{"formula": "hexagonal GaPtZr", "sg": "No. 190", "case": "(11-21) slab", "xc": "r²SCAN", "surface energy [J/m²]": 1.92}
{"formula": "triclinic Br6InNa2V", "sg": "No. 1", "xc": "r2SCAN+U+rVV10", "energy above hull [meV/atom]": 125, "density [g/cm³]": 3.90}
{"formula": "orthorhombic MgO4Zn3", "sg": "No. 31", "xc": "r²SCAN", "electronic permittivity by r2SCAN": 3.78}
{"formula": "rhombohedral MgMnSe6Ta2", "sg": "No. 166", "xc": "r2SCAN+rVV10", "computed band gap [eV]": 0.00}
{"formula": "tetragonal Ba2BiO4", "sg": "No. 139", "xc": "r²SCAN", "daylight through a 10 nm film [%]": 95, "width of hyperbolic range [eV]": 1.25, "mean interband ε2 from 800 to 2500 nm": 0.00}
{"formula": "monoclinic Ir5La12Rh2", "sg": "No. 12", "xc": "r²SCAN", "formation energy [eV per atom]": -0.64}
{"formula": "vertical GaGeTe/InSe heterostructure of monolayers", "xc": "r2SCAN+rVV10 with HSE06 band edges", "electron barrier from the lower sheet into the upper [eV]": 0.256}
{"formula": "monoclinic In9Ni2", "sg": "No. 10", "xc": "r²SCAN", "unscreened plasma energy of free electrons [eV]": 5.50, "least unscreened plasma energy over polarisations [eV]": 5.05, "lowest plasmon [eV]": 11.44, "plasmonic quality −ε1/ε2 at 633 nm": 0.82, "sunlight absorbed by an opaque piece [%]": 22, "daylight through a 10 nm film [%]": 15}
{"formula": "tetragonal MoPdPt6", "sg": "No. 123", "xc": "HSE12s", "volume [Å³ per atom]": 14.9}
{"formula": "monoclinic Cl4CrNa2", "sg": "No. 14", "xc": "r2SCAN+U", "distance to the next valence band of its spin [eV]": 0.00}
{"formula": "orthorhombic PS3Y4", "sg": "No. 65", "xc": "r²SCAN", "formation energy [eV per atom]": -2.21}
{"formula": "rhombohedral HgMg2Te5Zn2", "sg": "No. 160", "case": "pressurized to 1 GPa", "xc": "GGA-PBEsol", "computed band gap [eV]": 0.66}
{"formula": "tetragonal Br6CdTl4", "sg": "No. 128", "xc": "r2SCAN+rVV10", "energy above hull [meV/atom]": 0.0, "cohesive energy [eV/atom]": 2.78, "density [g/cm³]": 6.87, "formation energy with spin-orbit coupling [eV/atom]": -0.929}
{"formula": "tetragonal CH3LaO7S", "sg": "No. 78", "xc": "r2SCAN+rVV10 and r2SCAN", "hole Frohlich coupling": 9.09, "mean longitudinal polar phonon [meV]": 49}
{"formula": "rhombohedral C2CaF6O6S2", "sg": "No. 148", "xc": "r2SCAN and r2SCAN+rVV10", "electronic permittivity": 2.04, "ionic permittivity": 1.46, "refractive index": 1.43, "birefringence": 0.005, "reflectance below the gap": 0.031, "electronic polarisability [Å³ per formula unit]": 15.2}
{"formula": "monoclinic BiCl2I", "sg": "No. 12", "xc": "r2SCAN+rVV10 shifted to the HSE06 gap", "refractive index at 589 nm (at 37° from a)": 2.17, "refractive index at 589 nm (at 48° from c)": 2.49, "refractive index at 589 nm (along b)": 2.52}
{"formula": "tetragonal Pd8Zr", "sg": "No. 139", "xc": "r²SCAN", "resistivity times mean free path along worst axis [×10⁻¹⁶ Ω m²]": 10.8}
{"formula": "orthorhombic CeSe3TlZn", "sg": "No. 63", "xc": "r2SCAN+rVV10", "formation energy [eV per atom]": -1.29}
{"formula": "amorphous Si57Al38B5 oxide", "xc": "r2SCAN+rVV10", "remark": "a learned potential made the glass", "Cahill-Pohl minimum thermal conductivity at 300 K [W/(m K)]": 1.1, "Cahill-Pohl minimum thermal conductivity at high temperature [W/(m K)]": 1.3, "longitudinal speed of sound [km/s]": 6.11, "transverse speed of sound [km/s]": 3.53}
{"formula": "Sc2ZrN", "sg": "P63/mmc", "xc": "r²SCAN", "bulk modulus [GPa]": 103}
{"formula": "P4/mmm TiAlN2(001) [rock salt (100)] on Pnma SrCaSi(001)", "xc": "r2SCAN+rVV10 with HSE06 band edges", "remark": "this method failed a lab check: a barrier's change between two metals on one substrate", "electron barrier [eV]": 0.16, "hole barrier [eV]": 0.68}
{"formula": "monoclinic Cu2SSiTe3Zn", "sg": "No. 8", "xc": "r²SCAN", "static dielectric constant": 12.1}
{"formula": "dolomite-type MgCd(CO3)2", "sg": "R-3", "xc": "r2SCAN+rVV10", "shear modulus [GPa]": 53, "Young's modulus [GPa]": 139}
{"formula": "tetragonal Au6Mg", "sg": "No. 123", "case": "neutral Vac_Mg center, in the magnesium-rich limit, using a cell of 28 atoms", "xc": "r²SCAN", "formation energy [eV]": 1.86}